Calculated properties

Q: What does r²SCAN give for Y8Ag2In (space group C2/m)?
A: The NN Y–Ag separation is 2.84 Å and the NN Y–In separation is 3.17 Å.

Q: What does r²SCAN+rVV10 give for rock-salt YBi (space group Fm-3m)?
A: The NN Y–Bi separation is 3.15 Å.

Q: What does r²SCAN+rVV10 give for Ag2NaSbCl6 (space group R3)?
A: The NN Ag–Cl separation is 2.60 Å, the NN Sb–Cl separation is 2.62 Å and the NN Na–Cl separation is 2.75 Å.

Q: What does r²SCAN give for Pt4Y3Ca (space group I4/mmm)?
A: The NN Y–Pt separation is 2.96 Å and the NN Ca–Pt separation is 3.04 Å.